Computed values

chalcopyrite BeGeN₂ | PET-OMAD-S (machine-learned potential) | lowest optical phonon at the zone centre (negative if imaginary) 253.1 cm⁻¹ | mean linear thermal expansion coefficient at 300 K 3.534 10⁻⁶/K | mean Grüneisen parameter at 300 K 0.771 | heat capacity at constant pressure at 300 K 59.76 J/(mol K) | entropy at 298.15 K 43.28 J/(mol K)
chalcopyrite CuGaSe₂, under 1 GPa pressure | r2SCAN meta-GGA | lowest optical phonon at the zone centre (negative if imaginary) 62.58 cm⁻¹ | mean linear thermal expansion coefficient at 300 K 8.165 10⁻⁶/K | mean Grüneisen parameter at 300 K 0.986 | heat capacity at constant pressure at 300 K 94.92 J/(mol K) | entropy at 298.15 K 143.12 J/(mol K) [lab value: CuGaSe2 (chalcopyrite, I-42d) at ambient pressure: linear thermal expansion coefficient 13.1 10⁻⁶/K (along a, 300 to 670 K)]
Si₅Sn (No. 44) | PET-OMAD-S (machine-learned potential) | lowest optical phonon at the zone centre (negative if imaginary) 80.73 cm⁻¹ | mean linear thermal expansion coefficient at 300 K 2.957 10⁻⁶/K | mean Grüneisen parameter at 300 K 0.428 | heat capacity at constant pressure at 300 K 125.94 J/(mol K) | entropy at 298.15 K 146.70 J/(mol K)
NZr₄ (No. 221) | GGA-PBEsol | lowest optical phonon at the zone centre (negative if imaginary) 166.1 cm⁻¹ | mean linear thermal expansion coefficient at 300 K 5.814 10⁻⁶/K | mean Grüneisen parameter at 300 K 1.221 | heat capacity at constant pressure at 300 K 114.40 J/(mol K) | entropy at 298.15 K 150.45 J/(mol K)